Simulation summary

Compound; Method; Remark; Result
BAs(100) grown on BeS(100), lattice match 3; r2SCAN+rVV10; -; "work of separation 1.33 J/m^2; min. cross-interface atomic distance 1.93 Å; dipole at the interface 1.58 eV"
HfSiS(001) grown on LaCuOS(001); r2SCAN+rVV10; this method failed a lab check: work of separation; work of separation 0.89 J/m^2
FeRh(111) grown on GaGeTe(0001); r2SCAN+rVV10; this method failed a lab check: work of separation; work of separation 1.31 J/m^2
Pm-3m VIr3(100) on Fm-3m NdSe(100); r2SCAN+rVV10; -; "work of separation 2.73 J/m^2; smallest cross-interface atomic separation 2.87 Å; Φ(VIr3) − Φ(NdSe) 2.56 eV"
Zr2Ni(101) grown on SrZnO2(101); r2SCAN+rVV10; this method failed a lab check: work of separation; work of separation 2.45 J/m^2
fcc Co(100) grown on W5Si3(100), lattice match 2; r2SCAN+rVV10; -; "work of separation 3.34 J/m^2; smallest cross-interface atomic separation 2.44 Å; Φ(Co) − Φ(W5Si3) 0.114 eV"
Ru(0001) on LaGaO3(120) (orthorhombic perovskite structure); r2SCAN+rVV10; "the interface didn't stay intact; this method failed a lab check: a work of adhesion's change between two substrates"; "work of separation 1.60 J/m^2; work of adhesion (limited to the metal's work of cohesion) 1.60 J/m^2; wetting angle 120 °"
Fm-3m K2SiF6(110) on F-43m ScPtSb(110); r2SCAN+rVV10; -; "work of separation 0.379 J/m^2; smallest cross-interface atomic separation 2.21 Å; interfacial dipole energy -0.873 eV"
AgScO2(0001) grown on hexagonal BN(0001); r2SCAN+rVV10; -; "work of separation 0.593 J/m^2; smallest cross-interface atomic separation 2.45 Å; interfacial dipole energy 0.624 eV"
InSe(0001) (P6_3/mmc) grown on ZnP2(001); r2SCAN+rVV10; -; "work of separation 0.27 J/m^2; smallest cross-interface atomic separation 2.90 Å; interfacial dipole energy -0.22 eV"
ZrTe3(001) grown on LaTe(100); r2SCAN+rVV10; -; "work of separation 1.13 J/m^2; smallest cross-interface atomic separation 3.16 Å; Φ(ZrTe3) − Φ(LaTe) 2.07 eV"
Mo2GaC(0001) grown on Pm(0001); r2SCAN+rVV10; -; "work of separation 3.59 J/m^2; smallest cross-interface atomic separation 2.93 Å; Φ(Mo2GaC) − Φ(Pm) 1.29 eV"
Cu(111) grown on CoGa3(111); r2SCAN+rVV10; -; "work of separation 2.45 J/m^2; smallest cross-interface atomic separation 2.33 Å; Φ(Cu) − Φ(CoGa3) 0.28 eV"
SnNb2O6(100) grown on SnO2(101); r2SCAN+rVV10; -; "work of separation 0.910 J/m^2; smallest cross-interface atomic separation 2.15 Å; interfacial dipole energy -0.0662 eV"
I4/m Ba2CaWO6(110) on Pbcn Rh2S3(100); r2SCAN+rVV10; -; "work of separation 1.36 J/m^2; smallest cross-interface atomic separation 2.13 Å; interfacial dipole energy -2.44 eV"
GdScO3(001) grown on orthorhombic perovskite BaTiO3(010); r2SCAN+rVV10; -; "work of separation 2.82 J/m^2; smallest cross-interface atomic separation 2.03 Å; interfacial dipole energy 0.262 eV"
RbSmS2(10-11) grown on CuInS2(110); r2SCAN+rVV10; -; "work of separation 0.490 J/m^2; smallest cross-interface atomic separation 2.46 Å; interfacial dipole energy -1.55 eV"
GaAs(111)B grown on RuGa2(001); r2SCAN+rVV10; -; "work of separation 1.55 J/m^2; smallest cross-interface atomic separation 2.39 Å; interfacial dipole energy -0.108 eV"
Na(110) grown on AlB2(10-11), lattice match 3; r2SCAN+rVV10; -; "work of separation 1.09 J/m^2; smallest cross-interface atomic separation 2.69 Å; Φ(Na) − Φ(AlB2) -1.56 eV"
Y2C(0001) grown on ZrGe2(010), lattice match 2; r2SCAN+rVV10; -; "work of separation 3.37 J/m^2; smallest cross-interface atomic separation 2.85 Å; Φ(Y2C) − Φ(ZrGe2) -1.41 eV"
P21/c MoO2(010) on P63/mmc WB2(0001); r2SCAN+rVV10; -; "work of separation 3.39 J/m^2; smallest cross-interface atomic separation 1.97 Å; Φ(MoO2) − Φ(WB2) 1.30 eV"
Bi(0001)/δ-MoN-structured MoN(0001) interface; r2SCAN+rVV10; -; "work of separation 0.82 J/m^2; wetting angle 0 °; interlayer distance at the interface 1.98 Å"
Y3Ge4(001) grown on GeSb2Te4(0001); r2SCAN+rVV10; this method failed a lab check: work of separation; work of separation 1.02 J/m^2
Pb(111) grown on Li2O(111); r2SCAN+rVV10; this method failed a lab check: work of separation; work of separation 0.348 J/m^2
Hf2Te(001) grown on Ge2Sb2Te5(0001); r2SCAN+rVV10; this method failed a lab check: work of separation; work of separation 0.64 J/m^2
F-43m InAs(110) on P-43m Cu3TaS4(110); r2SCAN+rVV10; -; "work of separation 0.72 J/m^2; smallest cross-interface atomic separation 2.29 Å; interfacial dipole energy -0.83 eV"
Li3PO4(110) grown on SnO2(101); r2SCAN+rVV10; -; "work of separation 1.26 J/m^2; smallest cross-interface atomic separation 1.84 Å; interfacial dipole energy -0.861 eV"
two-layer PbSb2Te4; r2SCAN+rVV10; this method failed a lab check: work of separation; work of separation 0.319 J/m^2
AuSn(0001) grown on hexagonal BN(0001); r2SCAN+rVV10; this method failed a lab check: work of separation; work of separation 0.44 J/m^2
W(110) on Ta2C(01−12) (anti-CdI2 structure); r2SCAN+rVV10; -; "work of separation 4.34 J/m^2; work of adhesion (limited to the metal's work of cohesion) 4.34 J/m^2; wetting angle 83.7 °; interlayer distance at the interface 2.07 Å"
I41/amd Mg2NF(001) on P63/mmc InGaO3(11-20); r2SCAN+rVV10; -; "work of separation 2.05 J/m^2; smallest cross-interface atomic separation 2.04 Å; interfacial dipole energy -0.94 eV"
SrSn(010) grown on Nb3Ge(110); r2SCAN+rVV10; -; "work of separation 1.70 J/m^2; smallest cross-interface atomic separation 2.89 Å; Φ(SrSn) − Φ(Nb3Ge) -1.67 eV"